Calculated properties

RbK2NpO5 (space group Immm) by hybrid DFT (HSE06) => calculated smallest direct gap 3.19 eV, bandgap calculated with spin–orbit coupling (SOC) 2.64 eV, calculated min. direct gap (incl. SOC) 2.77 eV
C14H12BrClN2O4 (space group P21) by hybrid DFT (HSE06) => calculated smallest direct gap 3.86 eV, bandgap calculated with spin–orbit coupling (SOC) 3.84 eV